First-principles data

## ZnSnSrSb2 (Cmc21), on the lattice of BaSnZnSb2
DFT (PBEsol) results
mean distance to the nearest neighbour: 2.950 Å
mean distance from the Sr site to its 11 nearest neighbours: 3.643 Å